monoclinic XeF4(10-2)/cubic Ge(110) heterointerface / r2SCAN+rVV10 with HSE06 band edges / valence offset (film less substrate) -2.83 eV / conduction offset (film less substrate) 1.15 eV
cubic AlAs(110)/cubic Y2Ti2O7(110) heterointerface / r2SCAN+rVV10 with HSE06 band edges / valence offset (film less substrate) 1.43 eV / conduction offset (film less substrate) -1.10 eV
Pnma ThS2(011) on R-3c ZnCO3(10-14) / r2SCAN+rVV10 with HSE06 band edges / valence offset (film less substrate) 2.21 eV / conduction offset (film less substrate) -1.98 eV
cubic ZrOS(100)/orthorhombic Sr3Sn2O7(100) heterointerface / r2SCAN+rVV10 with HSE06 band edges / valence offset (film less substrate) 1.35 eV / conduction offset (film less substrate) 0.70 eV
cubic SrN2O6(110)/cubic AlAs(110) heterointerface, lattice match 2 / r2SCAN+rVV10 with HSE06 band edges / valence offset (film less substrate) -4.67 eV / conduction offset (film less substrate) -0.869 eV
P4/nmm BiOCl(001) on F-43m GaP(100) / r2SCAN+rVV10 with HSE06 band edges / valence offset (film less substrate) -3.18 eV / conduction offset (film less substrate) -2.03 eV
perovskite GdScO3(110)/orthorhombic Si2N2O(100) heterointerface / r2SCAN+rVV10 with HSE06 band edges (remark: 4f levels left out) / valence offset (film less substrate) 0.08 eV / conduction offset (film less substrate) -0.28 eV
Pnma GeS(100) on P63/mmc Sc2O2S(0001) / r2SCAN+rVV10 with HSE06 band edges / valence offset (film less substrate) 0.63 eV / conduction offset (film less substrate) -0.92 eV
tetragonal ZnSnP2(101)/hexagonal InN(11-20) heterointerface / r2SCAN+rVV10 with HSE06 band edges / valence offset (film less substrate) 1.23 eV / conduction offset (film less substrate) 2.26 eV
cubic SrTiO3(100)/cubic Si(100) heterointerface / r2SCAN+rVV10 with HSE06 band edges (remark: this method missed its lab check) / valence offset (film less substrate) -2.77 eV / conduction offset (film less substrate) -0.55 eV [experiment: the interface of Si with SrTiO3: valence band offset = 2 eV (Si's edge is the higher, film, epitaxial SrTiO3 on n-type Si(001), XPS), conduction band offset = 0 eV (in size, photoemission)]
P63/mmc ScAl3C3(0001) on Fm-3m CaF2(111) / r2SCAN+rVV10 with HSE06 band edges / valence offset (film less substrate) 8.13 eV / conduction offset (film less substrate) -0.632 eV
cubic CuCl(110)/C-type Lu2O3(110) heterointerface / r2SCAN+rVV10 with HSE06 band edges / valence offset (film less substrate) 2.24 eV / conduction offset (film less substrate) -1.12 eV
tetragonal InGaAs2(001) [zincblende (100)]/chalcopyrite MgGeP2(001) heterointerface / r2SCAN+rVV10 with dielectric-dependent hybrid r2SCAN band edges (remark: not checked against measurements) / valence offset (film less substrate) 0.80 eV / conduction offset (film less substrate) -0.87 eV
rock-salt MgO(100)/trigonal Ge2Sb2Te5(0001) heterointerface / r2SCAN+rVV10 with HSE06 band edges / valence offset (film less substrate) -1.65 eV / conduction offset (film less substrate) 4.71 eV
tetragonal ZnSiAs2(110)/tetragonal AlInP2(100) [zincblende (110)] heterointerface, lattice match 2 / r2SCAN+rVV10 (remark: not checked against measurements) / valence offset (film less substrate) 0.51 eV / conduction offset (film less substrate) 0.04 eV
trigonal Ge2Sb2Te5(0001)/trigonal Ac2O3(0001) heterointerface / r2SCAN+rVV10 with HSE06 band edges / valence offset (film less substrate) 1.44 eV / conduction offset (film less substrate) -3.10 eV
rhombohedral LaAlO3(11-20)/rhombohedral GeTe(11-20) heterointerface / r2SCAN+rVV10 with HSE06 band edges / valence offset (film less substrate) -3.49 eV / conduction offset (film less substrate) 1.05 eV
paraelectric BaAl2O4(0001)/rhombohedral NiTiO3(0001) heterointerface / r2SCAN+rVV10 with HSE06 band edges / valence offset (film less substrate) -0.32 eV / conduction offset (film less substrate) 1.15 eV
orthorhombic BaMgF4(010)/zircon-type CaCrO4(101) heterointerface / r2SCAN+rVV10 with HSE06 band edges / valence offset (film less substrate) -2.06 eV / conduction offset (film less substrate) 3.84 eV
rhombohedral B(11-20)/cubic ZnSe(110) heterointerface / r2SCAN+rVV10 with HSE06 band edges / valence offset (film less substrate) 1.20 eV / conduction offset (film less substrate) 0.91 eV
P63/m PrBr3(10-10) on P-3c1 Mg4Ta2O9(0001) / r2SCAN+rVV10 with HSE06 band edges (remark: 4f levels left out) / valence offset (film less substrate) -0.941 eV / conduction offset (film less substrate) -2.52 eV
cubic BaF2(111)/rhombohedral Bi2GeTe4(0001) heterointerface / r2SCAN+rVV10 with HSE06 band edges / valence offset (film less substrate) -3.89 eV / conduction offset (film less substrate) 4.61 eV
P63/mmc WS2(0001) on P-3m1 Ge2Sb2Te5(0001) / r2SCAN+rVV10 with HSE06 band edges / valence offset (film less substrate) -0.770 eV / conduction offset (film less substrate) 0.401 eV
monoclinic ZrS3(001)/rhombohedral Al2O3(01-12) heterointerface / r2SCAN+rVV10 with HSE06 band edges / valence offset (film less substrate) 1.24 eV / conduction offset (film less substrate) -4.99 eV